DFT results

r²SCAN predicts that orthorhombic MgAu2Al3 (space group Pmc21, no. 26) has an electric field gradient V_zz at Mg of 0.83 ×10²¹ V/m², a η_Q(Mg) of 0.21, a Mg quadrupolar coupling constant C_Q (absolute value) of 4.01 MHz and a highest zero-field quadrupole resonance frequency of the Mg nuclei of 1.19 MHz. r²SCAN predicts that Na4Sc3TcO8 (space group R-3m) has an electric field gradient V_zz at Sc of 2.12 ×10²¹ V/m², a η_Q(Sc) of 0.67, a Sc quadrupolar coupling constant C_Q (absolute value) of 11.3 MHz, a highest zero-field quadrupole resonance frequency of the Sc nuclei of 2.30 MHz, an electric field gradient V_zz at Tc of 17.1 ×10²¹ V/m² and a η_Q(Tc) of 0.34. r²SCAN predicts that orthorhombic Zr4Cr2Ge5 (space group Ibam, no. 72) has an electric field gradient V_zz at Cr of 2.13 ×10²¹ V/m², a η_Q(Cr) of 0.29, a Cr quadrupolar coupling constant C_Q (absolute value) of 7.73 MHz and a highest zero-field quadrupole resonance frequency of the Cr nuclei of 3.92 MHz. r²SCAN gives trigonal Cs3BiPa2O9 (space group P-3m1, no. 164) an electric field gradient V_zz at Bi of 0.36 ×10²¹ V/m², a η_Q(Bi) of 0.00, a Bi quadrupolar coupling constant C_Q (absolute value) of 3.64 MHz, a highest zero-field quadrupole resonance frequency of the Bi nuclei of 0.606 MHz, an electric field gradient V_zz at Pa of -0.33 ×10²¹ V/m² and a η_Q(Pa) of 0.00. r²SCAN+U+rVV10 gives CsTlMoBr6 (space group P-31c) an electric field gradient V_zz at Cs of -4.87 ×10²¹ V/m², a η_Q(Cs) of 0.00, a Cs quadrupolar coupling constant C_Q (absolute value) of 0.404 MHz, a highest zero-field quadrupole resonance frequency of the Cs nuclei of 0.087 MHz, an electric field gradient V_zz at Tl of 6.39 ×10²¹ V/m² and a η_Q(Tl) of 0.00. r²SCAN predicts that monoclinic Sr4MgAu (space group P21/m, no. 11) has an electric field gradient V_zz at Mg of -0.75 ×10²¹ V/m², a Mg quadrupolar coupling constant C_Q (absolute value) of 3.62 MHz and a highest zero-field quadrupole resonance frequency of the Mg nuclei of 1.07 MHz. r²SCAN predicts that AgB3O5 (space group Pna21) has an electric field gradient V_zz at Ag of -5.39 ×10²¹ V/m² and a η_Q(Ag) of 0.20. r²SCAN gives tetragonal La12Fe3In2 (space group I4/mmm, no. 139) an electric field gradient V_zz at In of -7.02 ×10²¹ V/m², a η_Q(In) of 0.60, an In quadrupolar coupling constant C_Q (absolute value) of 131 MHz and a highest zero-field quadrupole resonance frequency of the In nuclei of 21.2 MHz. r²SCAN predicts that hexagonal CaNiAs (space group P-6m2, no. 187) has an electric field gradient V_zz at Ca of -1.04 ×10²¹ V/m², a η_Q(Ca) of 0.00, a Ca quadrupolar coupling constant C_Q (absolute value) of 1.03 MHz, a highest zero-field quadrupole resonance frequency of the Ca nuclei of 0.220 MHz, an electric field gradient V_zz at Ni of 1.86 ×10²¹ V/m² and a η_Q(Ni) of 0.00. r²SCAN gives orthorhombic FeSb4 (space group C2221, no. 20) an electric field gradient V_zz at Fe of -3.05 ×10²¹ V/m² and a η_Q(Fe) of 0.28. r²SCAN predicts that Y5Co2Rh (space group I4/mcm) has an electric field gradient V_zz at Co of 4.88 ×10²¹ V/m², a η_Q(Co) of 0.35, a Co quadrupolar coupling constant C_Q (absolute value) of 49.6 MHz, a highest zero-field quadrupole resonance frequency of the Co nuclei of 10.5 MHz, an electric field gradient V_zz at Rh of -6.92 ×10²¹ V/m² and a η_Q(Rh) of 0.39. r²SCAN+rVV10 gives monoclinic CsK5At6 (space group C2/m, no. 12) an electric field gradient V_zz at Cs of 0.43 ×10²¹ V/m², a η_Q(Cs) of 0.00, a Cs quadrupolar coupling constant C_Q (absolute value) of 0.035 MHz and a highest zero-field quadrupole resonance frequency of the Cs nuclei of 0.008 MHz.